First-principles data

compound  symmetry  method  real part ε1 of the complex permittivity for 633 nm light  imaginary permittivity ε″ at 633 nm
Zr4Ir2In5  P2/m  r2SCAN  1.4  23